Simulation summary

Formula & Space group & Case & Method & Remark & Result \\
\hline
TiNb3V8 & P3m1 & - & r2SCAN & - & unscreened plasma frequency 2.4 eV; r.m.s. band velocity at the Fermi level 0.17 ×10⁶ m/s; D(E$_F$) including both spins 1.19 per eV per atom; electron–phonon coupling constant λ 0.66; electron–phonon transport coupling constant λ$_{tr}$ 0.68; λ$_{tr}$-weighted median phonon energy 22 meV \\
β-AlGaO$_3$/β-Al$_{0.5}$In$_{0.25}$Ga$_{1.25}$O$_3$ heterostructure, (010) orientation, at the in-plane lattice constant of β-Al$_{0.5}$In$_{0.25}$Ga$_{1.25}$O$_3$ & - & - & a dielectric-dependent hybrid + SOC & this method failed a lab check: barrier for holes & valence-band offset (first layer minus the second layer) -0.090 eV \\
MgBeSi2P4 & I-4 & - & r²SCAN + SOC & - & undoped thermopower S at 900 K with relaxation time inversely proportional to the DOS -823 μV/K \\
(NH$_4$)$_2$PO$_3$F·H$_2$O & P2$_1$/c & - & r²SCAN+rVV10 & - & hole eff. mass (2° from a) 26 m_0 \\
V (110)/MgAl$_2$O$_4$ (001) & - & - & r²SCAN+rVV10 & - & interfacial spacing d 1.88 Å \\
CaNi$_4$O$_8$ & R-3m & (0001) biaxial strain, ε$_∥$ = +1.5%, ε$_⊥$ = 0 & mBEEF & - & calculated band-gap energy 0.16 eV \\
AlAuGa & P4/nmm & - & r2SCAN & - & Au-5d N(E$_F$) per eV per Au atom 0.067; Ga-4s N(E$_F$) per eV per Ga atom 0.10; Ga-4p N(E$_F$) per eV per Ga atom 0.32; Al-3p N(E$_F$) per eV per Al atom 0.30 \\
As$_4$GeMg$_2$Pb & I-4 & - & r2SCAN & - & harmonic average of the effective mass of holes over crystal directions 0.240 m_0 \\
Ti2NbIn & P4/mmm & - & r2SCAN & - & elastic shear modulus 52.2 GPa; Young's modulus E 135 GPa; Poisson's coefficient ν 0.29; ρ 6.87 g/cm^3; bulk modulus of elasticity 107 GPa; elastic anisotropy index Aᵁ 0.62 \\
Cu$_6$PdSn & P-6m2 & - & r2SCAN & - & formation energy per atom -0.03 eV per atom \\
LiSbBr4 & P2/m & - & r²SCAN+rVV10 & - & ρ 4.29 g/cm^3; energy relative to the most stable decomposition products 27 meV atom⁻¹; crystal binding energy relative to isolated atoms 2.72 eV per atom \\
CeNbO$_5$Tl & C2/c & - & r²SCAN shifted to the HSE06 gap & - & long-wavelength index of refraction 2.04; high-frequency relative permittivity 4.15; refractive index n (λ = 589 nm) 2.10; optical anisotropy Δn in the long-wavelength limit 0.122; birefringence (λ = 589 nm) 0.140; Abbe number 22 \\
GaLa$_2$P & Cmcm & - & r²SCAN+rVV10 & - & Re(ε) at 633 nm 8.4; imaginary part of the dielectric constant at a wavelength of 633 nm 10 \\
AlAs$_2$Ga$_2$Sb & Cm & - & r2SCAN & - & softest optical mode frequency at q = 0 (negative if unstable) 70.28 cm⁻¹; directionally averaged lattice thermal conductivity κ$_L$ at 300 K 26.82 W m⁻¹ K⁻¹; orientation-averaged phonon thermal conductivity at 300 K for isotopically pure material 27.32 W m⁻¹ K⁻¹ \\
MgPt$_3$SiZn & R3m & - & PET-OMAD-S (machine-learned potential) & - & softest optical mode frequency at q = 0 (negative if unstable) -62.33 cm⁻¹ \\
AgCoZn$_2$ & P4/mmm & - & r²SCAN + SOC & - & orbital moment of Co for c-axis magnetisation 0.062 μB; Co orbital magnetic moment (spin quantization axis along a) 0.065 μB \\
AsScSe$_2$V & P2/m & - & r²SCAN+rVV10 & the magnetic order is undecided & magnetic moment per atom 0.06 μ_B/atom \\
Sc3Au4Zn2Ga2 & P-3m1 & - & r2SCAN & - & 450 nm reflectance 51 %; 550 nm reflectance 57 %; 633 nm reflectance 55 %; 650 nm reflectance 55 % \\
AgCa$_3$Cu & P2$_1$/m & - & r2SCAN & - & unscreened plasma frequency 3.5 eV; r.m.s. band velocity at the Fermi level 0.47 ×10⁶ m/s; logarithmic average phonon frequency ω$_{log}$ 9.5 meV; Allen–Dynes root-mean-square phonon frequency ω$_2$ 13 meV; electron-phonon coupling constant λ times mean square phonon energy 38 meV²; phonon energy ħω where cumulative λ(ω) reaches λ/2 9.6 meV \\
hexagonal NbN (10-10) contact to cubic AlP (110) & - & - & r²SCAN+rVV10 with HSE06 band edges & this method failed a lab check: a barrier's change between two metals on one substrate & Schottky barrier height for electrons 0.282 eV; Schottky barrier height for holes 1.98 eV \\
AgFrPaSe$_3$ & Cmcm & - & r²SCAN+rVV10 shifted to the HSE06 gap & - & calculated optical absorption onset relative to E$_g$ 0.10 eV; E$_{onset}$ (direct absorption, α = 10/μm) 4.31 eV; linear absorption coefficient (direct transitions, 589 nm) 0.00 per μm; maximum theoretical PV efficiency for a 0.5-micrometer-thick absorber (direct absorption only) 7.0 % \\
NbRh$_2$ & Fd-3m & in the unit cell of NbCo$_2$ & PET-OMat-S (machine-learned potential) & - & polycrystalline P-wave velocity 8.316 km/s; transverse sound velocity v$_t$ of the polycrystalline aggregate 4.195 km/s; elastic-constant Debye temperature T$_D$ 601.1 K \\
HgMo(SO4)2 & R-3 & - & HSE06 & - & calculated smallest direct band-gap energy E$_g$,dir 1.25 eV \\
Sm3GaO6 & Cmc21 & - & HSE06 & 4f levels left out & calculated band-gap energy 5.31 eV \\
barium calcium tungsten oxide (Ba$_2$CaWO$_6$) & I4/m & - & r2SCAN & - & ρ 6.66 g/cm^3; energy relative to the most stable decomposition products -69 meV atom⁻¹; crystal binding energy relative to isolated atoms 6.19 eV per atom \\
Ge$_2$Mo$_3$Si$_4$ & C2 & - & PET-OMAD-S (machine-learned potential) & without LO-TO splitting & highest-frequency Γ mode without LO–TO splitting 391 cm⁻¹ \\
monoclinic hafnium(IV) oxide & - & nearest-neighbor $\mathrm{Ta_{Hf}}$–$\mathrm{S_{O}}$ pair & r2SCAN & the host may rearrange around S_O–Ta_Hf(+7); S_O–Ta_Hf(+7) may not be converged; a level of S_O–Ta_Hf may be missing & metastable (7+/6+) charge transition level above the VBM 0.51 eV \\
AlScTiZn & I-4m2 & - & r2SCAN & - & average Sc Bader charge 1.33 e; average Ti Bader charge 0.82 e; average Zn Bader charge -1.20 e; average Al Bader charge -0.95 e \\
CuGa$_5$O$_8$ & F-43m & $\mathrm{Zn_{i}}$ center & r2SCAN & with one Cu atom pushed out of its site & insertion voltage V$_{ins}$ (one Zn atom added) -0.76 V; volume change on inserting one Zn atom 19.6 Å^3 \\
CdPb$_6$S$_8$Sn & P2/m & - & HSEsol & - & calculated minimum direct band gap 0.434 eV \\
rhombohedral MgTiO$_3$ (01-12)/hexagonal AlN (11-20) heterointerface & - & - & r²SCAN+rVV10 with HSE06 band edges & - & valence-band offset (film minus the substrate) -1.31 eV; conduction-band offset (film minus the substrate) -1.69 eV \\
ordered HgSe$_{0.8}$S$_{0.2}$ & R3m & holes in the valence band & r²SCAN + SOC & The undoped crystal's own electrons and holes change the coefficient by 10 μV/K or more up to 10¹⁹ per cm³ at 300 K, up to 10²⁰ at 600 K and up to 10²⁰ at 900 K, and the second set's often at heavier doping and lower temperature too. Those values, of which some even have their sign reversed, hang on the overlap, and on giving electrons and holes the same relaxation time. r2SCAN can close a real gap & Seebeck coefficient α for a doping density of 1e+18/cm³ at 600 K -65 μV/K; Seebeck coefficient α for a doping density of 1e+20/cm³ at 600 K 151 μV/K; Seebeck coefficient α for a doping density of 1e+21/cm³ at 600 K 89 μV/K \\